{"compound": "Ti2Fe5", "space_group": "P6/mmm, #191", "system": "double counting: fixed, kelvin: 600", "method": "PBEsol+DMFT at 600 K with a fixed double counting", "smaller of the magnetic-ion shares of the valence and conduction band edge states in DMFT, taken as 0 when no gap exists or a wide band sets it [%]": 0.0}
{"compound": "Mn2Fe2Ge", "space_group": "I4/mmm", "system": "double counting: fixed, kelvin: 600", "method": "PBEsol+DMFT at 600 K with a fixed double counting", "smaller of the magnetic-ion shares of the valence and conduction band edge states in DMFT, taken as 0 when no gap exists or a wide band sets it [%]": 0.0}
{"compound": "MnRuRhGe", "space_group": "P4/nmm, #129", "system": "double counting: fixed, kelvin: 600", "method": "PBEsol+DMFT at 600 K with a fixed double counting", "smaller of the magnetic-ion shares of the valence and conduction band edge states in DMFT, taken as 0 when no gap exists or a wide band sets it [%]": 0.0}
{"compound": "KMgFe4As4", "space_group": "P4/mmm, #123", "system": "double counting: fixed, kelvin: 300", "method": "PBEsol+DMFT at 300 K with a fixed double counting", "smaller of the magnetic-ion shares of the valence and conduction band edge states in DMFT, taken as 0 when no gap exists or a wide band sets it [%]": 0.0}
{"compound": "Mn2Ge", "space_group": "I4/mmm", "system": "double counting: fixed, kelvin: 600", "method": "PBEsol+DMFT at 600 K with a fixed double counting", "smaller of the magnetic-ion shares of the valence and conduction band edge states in DMFT, taken as 0 when no gap exists or a wide band sets it [%]": 0.0}
{"compound": "CrI2 (chromium(II) iodide)", "space_group": "C2/m, #12", "system": "double counting: following, kelvin: 600", "method": "PBEsol+DMFT at 600 K", "smaller of the magnetic-ion shares of the valence and conduction band edge states in DMFT, taken as 0 when no gap exists or a wide band sets it [%]": 60}
{"compound": "ScFe2Ge2", "space_group": "I4/mmm, #139", "system": "double counting: fixed, kelvin: 600", "method": "PBEsol+DMFT at 600 K with a fixed double counting", "smaller of the magnetic-ion shares of the valence and conduction band edge states in DMFT, taken as 0 when no gap exists or a wide band sets it [%]": 0.0}
{"compound": "Ni4Zn", "space_group": "I4/m, #87", "system": "double counting: fixed, kelvin: 600", "method": "PBEsol+DMFT at 600 K with a fixed double counting", "smaller of the magnetic-ion shares of the valence and conduction band edge states in DMFT, taken as 0 when no gap exists or a wide band sets it [%]": 0.0}
{"compound": "Mn7TaO12", "space_group": "Im-3", "system": "double counting: following, kelvin: 600", "method": "PBEsol+DMFT at 600 K", "smaller of the magnetic-ion shares of the valence and conduction band edge states in DMFT, taken as 0 when no gap exists or a wide band sets it [%]": 0.0, "mean long-time local moment on manganese in dynamical mean-field theory [Bohr magnetons]": 4.1}
{"compound": "Ni7O8", "space_group": "Fm-3m, #225", "system": "u: 6.0, double counting: fixed, kelvin: 1200", "method": "PBEsol+DMFT at 1200 K with U = 6 eV and a fixed double counting", "smaller of the magnetic-ion shares of the valence and conduction band edge states in DMFT, taken as 0 when no gap exists or a wide band sets it [%]": 5}
{"compound": "NiS4", "space_group": "P2/m, #10", "system": "double counting: fixed, kelvin: 600", "method": "PBEsol+DMFT at 600 K with a fixed double counting", "smaller of the magnetic-ion shares of the valence and conduction band edge states in DMFT, taken as 0 when no gap exists or a wide band sets it [%]": 0.0}
{"compound": "TaMnP", "space_group": "Pnma", "system": "double counting: fixed, kelvin: 600", "method": "PBEsol+DMFT at 600 K with a fixed double counting", "smaller of the magnetic-ion shares of the valence and conduction band edge states in DMFT, taken as 0 when no gap exists or a wide band sets it [%]": 0.0}
{"compound": "Co3Ni", "space_group": "P63/mmc, #194", "system": "double counting: fixed, kelvin: 1200", "method": "PBEsol+DMFT at 1200 K with a fixed double counting", "smaller of the magnetic-ion shares of the valence and conduction band edge states in DMFT, taken as 0 when no gap exists or a wide band sets it [%]": 0.0}
{"compound": "La3MnN5", "space_group": "I4/mcm", "system": "double counting: following, kelvin: 600", "method": "PBEsol+DMFT at 600 K", "smaller of the magnetic-ion shares of the valence and conduction band edge states in DMFT, taken as 0 when no gap exists or a wide band sets it [%]": 0.0}
{"compound": "CsTi4Sb12", "space_group": "Im-3, #204", "system": "double counting: fixed, kelvin: 600", "method": "PBEsol+DMFT at 600 K with a fixed double counting", "smaller of the magnetic-ion shares of the valence and conduction band edge states in DMFT, taken as 0 when no gap exists or a wide band sets it [%]": 0.0}
{"compound": "MgMn3Te4", "space_group": "Fdd2, #43", "system": "double counting: following, kelvin: 600", "method": "PBEsol+DMFT at 600 K", "smaller of the magnetic-ion shares of the valence and conduction band edge states in DMFT, taken as 0 when no gap exists or a wide band sets it [%]": 0.0}
{"compound": "B2 MnNi", "system": "double counting: fixed, kelvin: 1200", "method": "PBEsol+DMFT at 1200 K with a fixed double counting", "smaller of the magnetic-ion shares of the valence and conduction band edge states in DMFT, taken as 0 when no gap exists or a wide band sets it [%]": 0.0}
{"compound": "LaMn2Ni3", "space_group": "P6/mmm, #191", "system": "double counting: fixed, kelvin: 600", "method": "PBEsol+DMFT at 600 K with a fixed double counting", "smaller of the magnetic-ion shares of the valence and conduction band edge states in DMFT, taken as 0 when no gap exists or a wide band sets it [%]": 0.0}
{"compound": "Co2Rh4ZnGa", "space_group": "R-3m", "system": "double counting: fixed, kelvin: 600", "method": "PBEsol+DMFT at 600 K with a fixed double counting", "smaller of the magnetic-ion shares of the valence and conduction band edge states in DMFT, taken as 0 when no gap exists or a wide band sets it [%]": 0.0, "mean long-time local moment on cobalt in dynamical mean-field theory [Bohr magnetons]": 1.9}
{"compound": "LuYFe3Co", "space_group": "R3m", "system": "double counting: fixed, kelvin: 600", "method": "PBEsol+DMFT at 600 K with a fixed double counting", "smaller of the magnetic-ion shares of the valence and conduction band edge states in DMFT, taken as 0 when no gap exists or a wide band sets it [%]": 0.0}
{"compound": "Mn5O8", "space_group": "C2/m, #12", "system": "double counting: following, kelvin: 600", "method": "PBEsol+DMFT at 600 K", "smaller of the magnetic-ion shares of the valence and conduction band edge states in DMFT, taken as 0 when no gap exists or a wide band sets it [%]": 57}
{"compound": "C15 LuCo2", "system": "double counting: fixed, kelvin: 600", "method": "PBEsol+DMFT at 600 K with a fixed double counting", "smaller of the magnetic-ion shares of the valence and conduction band edge states in DMFT, taken as 0 when no gap exists or a wide band sets it [%]": 0.0}
{"compound": "Li2MnCl4", "space_group": "Fd-3m", "system": "double counting: following, kelvin: 600", "method": "PBEsol+DMFT at 600 K", "smaller of the magnetic-ion shares of the valence and conduction band edge states in DMFT, taken as 0 when no gap exists or a wide band sets it [%]": 49, "mean long-time local moment on manganese in dynamical mean-field theory [Bohr magnetons]": 4.9}
{"compound": "TiMn2 Laves phase", "system": "double counting: fixed, kelvin: 600", "method": "PBEsol+DMFT at 600 K with a fixed double counting", "smaller of the magnetic-ion shares of the valence and conduction band edge states in DMFT, taken as 0 when no gap exists or a wide band sets it [%]": 0.0}